Compound	Space group	Theory	Result
Ca2Ru2O7	Ima2	r²SCAN	valence-band separation Ev1 − Ev2 within the VBM spin channel 0.00 eV
Cs2LiEuCl6	Fm-3m	r2SCAN+rVV10	valence-band separation Ev1 − Ev2 within the VBM spin channel 0.00 eV; separation of the valence-band edges of the two spin channels 0.17 eV
Cs2TlVBr6	Fm-3m	r2SCAN+U+rVV10	valence-band separation Ev1 − Ev2 within the VBM spin channel 0.00 eV
Fe3Sb4O6F6	R3m	r2SCAN+U	valence-band separation Ev1 − Ev2 within the VBM spin channel 0.00 eV
SrCoF5	C2/c	r2SCAN+U	valence-band separation Ev1 − Ev2 within the VBM spin channel 0.16 eV
K2CePuO6	Fm-3m	r²SCAN	valence-band separation Ev1 − Ev2 within the VBM spin channel 0.89 eV
CsCmTe2	P63/mmc	r2SCAN+rVV10	valence-band separation Ev1 − Ev2 within the VBM spin channel 0.00 eV
SrMg30FeO32	P4/mmm	r2SCAN+U	valence-band separation Ev1 − Ev2 within the VBM spin channel 2.10 eV; separation of the valence-band edges of the two spin channels 0.35 eV
RbNaIrBr6	P312	r2SCAN+rVV10	valence-band separation Ev1 − Ev2 within the VBM spin channel 0.03 eV
Rb2TcI6	Fm-3m	r2SCAN+rVV10	valence-band separation Ev1 − Ev2 within the VBM spin channel 0.00 eV
Na3Ac2NpTe6	C2/m	r2SCAN+rVV10	valence-band separation Ev1 − Ev2 within the VBM spin channel 0.08 eV
BaCuFeCmO5	P4mm	r2SCAN+U	valence-band separation Ev1 − Ev2 within the VBM spin channel 0.46 eV
LiSrGdS3	C2/m	r²SCAN	valence-band separation Ev1 − Ev2 within the VBM spin channel 0.08 eV
K2FeCl4	P21	r2SCAN+U+rVV10	valence-band separation Ev1 − Ev2 within the VBM spin channel 0.88 eV
EuBi2O4Br	P4/mmm	r²SCAN	valence-band separation Ev1 − Ev2 within the VBM spin channel 0.00 eV
K2VF5·H2O	C2/c	r2SCAN+U	valence-band separation Ev1 − Ev2 within the VBM spin channel 0.00 eV
Na2TlPuF6	R3	r²SCAN	valence-band separation Ev1 − Ev2 within the VBM spin channel 0.14 eV
FrNi(SeO4)2	P-1	r2SCAN+U	valence-band separation Ev1 − Ev2 within the VBM spin channel 0.14 eV
gadolinium dioxymonocyanamide	P-3m1	r²SCAN	valence-band separation Ev1 − Ev2 within the VBM spin channel 0.00 eV
PdRhF6	R-3	r²SCAN	valence-band separation Ev1 − Ev2 within the VBM spin channel 0.19 eV
CsLi2PuBr6	R3	r2SCAN+rVV10	valence-band separation Ev1 − Ev2 within the VBM spin channel 0.09 eV; separation of the valence-band edges of the two spin channels 1.37 eV
PbFeBr5	C2/c	r2SCAN+U+rVV10	valence-band separation Ev1 − Ev2 within the VBM spin channel 0.60 eV
CoGaAlO4	P41	r2SCAN+U	valence-band separation Ev1 − Ev2 within the VBM spin channel 0.00 eV
Ca2PtRhO6	C2/m	r²SCAN	valence-band separation Ev1 − Ev2 within the VBM spin channel 0.29 eV